Formula & Symmetry & Method & Highest polar longitudinal frequency [cm-1] \\
\hline
Sr$_3$CaPtO$_6$ & R-3c, #167 & r2SCAN meta-GGA & 612 \\